Calculated properties

SbAsSe₃ (space group R3m) was studied in r²SCAN, where its formation energy equals -0.16 eV/atom.

KBiF4 (space group P4/mmm) was studied in r²SCAN, where its formation energy equals -2.77 eV/atom.